Simulation summary

Crystal & Symmetry & Functional & Energy above hull [meV/atom] & Cohesive energy [eV/atom] & Density [g/cm³] \\
\hline
AsPS$_{4}$ & P-1 & r2SCAN+rVV10 & 0.0 & 3.39 & 2.66 \\